1. P212121 KAs(001) on Fm-3m Na2S(110): r²SCAN+rVV10 with HSE06 band edges valence band offset of the film with respect to the substrate 2.62 eV, conduction band offset of the film with respect to the substrate 0.381 eV
2. LaOF(101) [P4/nmm]/MoO₃(100) [Pnma] stack: r²SCAN+rVV10 with HSE06 band edges valence band offset of the film with respect to the substrate 2.25 eV, conduction band offset of the film with respect to the substrate 5.44 eV
3. Cmcm BaZnOS(010) on Pnma InSbS3(001): r²SCAN+rVV10 with HSE06 band edges valence band offset of the film with respect to the substrate 0.03 eV, conduction band offset of the film with respect to the substrate 1.25 eV
4. Cmcm CaPtO3(010) on P42/mnm MgF2(100): r²SCAN+rVV10 with HSE06 band edges valence band offset of the film with respect to the substrate 5.70 eV, conduction band offset of the film with respect to the substrate -0.83 eV
5. ZrO₂(100) [P4₂/nmc]/BaO(100) [Fm3̄m] stack, lattice match 2: r²SCAN+rVV10 with HSE06 band edges valence band offset of the film with respect to the substrate -0.876 eV, conduction band offset of the film with respect to the substrate 1.59 eV
6. SrMg₂As₂(0001) [P3̄m1]/BaO(100) [Fm3̄m] stack: r²SCAN+rVV10 with HSE06 band edges valence band offset of the film with respect to the substrate 2.07 eV, conduction band offset of the film with respect to the substrate 0.699 eV
7. RbDyS₂(112̄0) [R3̄m]/SrTiO₃(110) [Pm3̄m] stack, lattice match 2: r²SCAN+rVV10 with HSE06 band edges (remark: 4f levels left out) valence band offset of the film with respect to the substrate 1.70 eV, conduction band offset of the film with respect to the substrate 1.50 eV
8. I-42d ZnSiAs2(100) on P-4m2 Si3Ge(110) [diamond structure (100)], fit 3: HSE06 (remark: not checked against measurements) valence band offset of the film with respect to the substrate 0.05 eV, conduction band offset of the film with respect to the substrate 0.91 eV
9. P63/mmc InGaO3(11-20) on R3m BaTiO3(11-20): r²SCAN+rVV10 with HSE06 band edges valence band offset of the film with respect to the substrate -0.41 eV, conduction band offset of the film with respect to the substrate -0.78 eV
10. ZnSiN₂(100) [Pna2₁]/Ca₂SiO₄(110) [Pnma] stack: r²SCAN+rVV10 with HSE06 band edges valence band offset of the film with respect to the substrate 1.47 eV, conduction band offset of the film with respect to the substrate 0.420 eV
11. P-4m2 InGaSb2(100) [zincblende (110)] on Cmcm YBO3(100): r²SCAN+rVV10 with HSE06 band edges valence band offset of the film with respect to the substrate 4.07 eV, conduction band offset of the film with respect to the substrate -2.94 eV
12. F-43m TiNiSn(110) on P4mm BaTiO3(110): r²SCAN+rVV10 with HSE06 band edges valence band offset of the film with respect to the substrate 3.06 eV, conduction band offset of the film with respect to the substrate 0.37 eV
13. F-43m ZnTe(110) on R-3m RbLuSe2(10-14): r²SCAN+rVV10 with HSE06 band edges valence band offset of the film with respect to the substrate 0.38 eV, conduction band offset of the film with respect to the substrate -0.24 eV
14. Pca21 ZrO2(100) on I4/mmm Ba2ZrS4(001): r²SCAN+rVV10 with HSE06 band edges valence band offset of the film with respect to the substrate -2.02 eV, conduction band offset of the film with respect to the substrate 2.12 eV
15. Ia-3 AgSbF6(100) on Pa-3 MgSe2(100): r²SCAN+rVV10 with HSE06 band edges valence band offset of the film with respect to the substrate -1.98 eV, conduction band offset of the film with respect to the substrate -1.31 eV
16. BiOI(001) [P4/nmm]/PbClF(001) [P4/nmm] stack: r²SCAN+rVV10 with HSE06 band edges valence band offset of the film with respect to the substrate 0.955 eV, conduction band offset of the film with respect to the substrate -1.32 eV
17. Ba₂TiO₄(101̄) [P2₁/c]/GaSb(110) [F4̄3m] stack: r²SCAN+rVV10 with HSE06 band edges valence band offset of the film with respect to the substrate -3.55 eV, conduction band offset of the film with respect to the substrate 1.60 eV
18. RbErO₂(0001) [R3̄m]/ZrSiO₄(100) [I4₁/amd] stack: r²SCAN+rVV10 with HSE06 band edges (remark: 4f levels left out) valence band offset of the film with respect to the substrate 5.22 eV, conduction band offset of the film with respect to the substrate 3.82 eV
19. KAgO(101) [I4/mmm]/SnO₂(101) [P4₂/mnm] stack: r²SCAN+rVV10 with HSE06 band edges valence band offset of the film with respect to the substrate 1.82 eV, conduction band offset of the film with respect to the substrate 1.92 eV
20. ZrO₂(101) [P4₂/nmc]/Sr₃GaN₃(0001) [P6₃/m] stack: r²SCAN+rVV10 with HSE06 band edges valence band offset of the film with respect to the substrate -1.85 eV, conduction band offset of the film with respect to the substrate 2.42 eV
21. R-3m CdCN2(01-12) on P63mc CdS(10-10): r²SCAN+rVV10 with HSE06 band edges valence band offset of the film with respect to the substrate 0.251 eV, conduction band offset of the film with respect to the substrate 1.66 eV
22. Cu₃TaTe₄(100) [P4̄3m]/ScF₃(100) [Pm3̄m] stack: r²SCAN+rVV10 with HSE06 band edges valence band offset of the film with respect to the substrate 6.60 eV, conduction band offset of the film with respect to the substrate -0.564 eV
23. GaN(112̄0) [P6₃mc]/InGa₃N₄(010) [Cm] [wurtzite (11-20)] stack: r²SCAN+rVV10 with HSE06 band edges valence band offset of the film with respect to the substrate -0.307 eV, conduction band offset of the film with respect to the substrate 0.705 eV
24. R-3m NaYS2(0001) on Fm-3m BaS(100), fit 2: r²SCAN+rVV10 with HSE06 band edges valence band offset of the film with respect to the substrate 0.0746 eV, conduction band offset of the film with respect to the substrate 0.191 eV
25. R-3c Ga2O3(10-11) on Pnma YAlO3(110): r²SCAN+rVV10 with HSE06 band edges valence band offset of the film with respect to the substrate -0.32 eV, conduction band offset of the film with respect to the substrate -3.04 eV
26. ScAl₃C₃(0001) [P6₃/mmc]/ZnFe₂O₄(111) [Fd3̄m] stack: r²SCAN+rVV10 with HSE06 band edges valence band offset of the film with respect to the substrate 1.47 eV, conduction band offset of the film with respect to the substrate -0.687 eV
27. LaP(100) [Fm3̄m]/Ga₂O₃(100) [C2/m] stack: r²SCAN+rVV10 with HSE06 band edges valence band offset of the film with respect to the substrate 4.10 eV, conduction band offset of the film with respect to the substrate 0.00978 eV
28. Pm-3m CsPbBr3(100) on P-4m2 AlGaAs2(100) [zincblende (110)]: r²SCAN+rVV10 with HSE06 band edges valence band offset of the film with respect to the substrate -0.45 eV
29. F-43m InAs(110) on Pnma GeSe(001): r²SCAN+rVV10 with HSE06 band edges valence band offset of the film with respect to the substrate -0.22 eV, conduction band offset of the film with respect to the substrate -1.26 eV
30. I-42m Cu2HgGeS4(110) on R-3m RbHoS2(10-11): r²SCAN+rVV10 with HSE06 band edges (remark: 4f levels left out) valence band offset of the film with respect to the substrate 0.738 eV, conduction band offset of the film with respect to the substrate -1.33 eV
31. InGaAs₂(112) [P4̄m2] [zincblende (110)]/Ge(110) [Fd3̄m] stack, lattice match 3: r²SCAN+rVV10 with HSE06 band edges valence band offset of the film with respect to the substrate -0.452 eV, conduction band offset of the film with respect to the substrate -0.564 eV
32. CaO₂H₂(0001) [P3̄m1]/ZnGa₂O₄(111) [Fd3̄m] stack: r²SCAN+rVV10 with HSE06 band edges valence band offset of the film with respect to the substrate -0.865 eV, conduction band offset of the film with respect to the substrate 0.859 eV